Computed values

C4H6FKN2O6S (P-1), electrons / HSE06 + SOC (remark: The electrons are so heavy that they may hop rather than move in bands, which the calculation assumes) / (PF/τ)_max (300 K) 3.5 ×10¹⁰ W/(m K² s) / (PF/τ)_max (600 K) 2.7 ×10¹⁰ W/(m K² s) / (PF/τ)_max (900 K) 2.0 ×10¹⁰ W/(m K² s)